{"formula": "orthorhombic gadolinium gold oxide (Gd4Au2O9)", "sg": "Pbcn, #60", "case": "Gd-155 Mossbauer data", "xc": "r2SCAN", "mean isomer shift against a source in SmPd3 [mm/s]": 0.53}